DFT results

We ran PBEsol on ordered Co2Hf0.5Zr0.5Si2 (Cmmm, orthorhombic) and found that its avg. distance from Zr to its 16 NNs is 2.941 angstrom.